DFT results

With BEEF-vdW, we obtain for interstitial Ni in Nb4O5 [P42/nmc] a binding energy for single-Ni insertion of -3.19 eV, a partial atomic volume of a single added Ni atom of 9.2 Å^3 and a net cell magnetic moment change ΔM for one added Ni atom of 0.00 μB.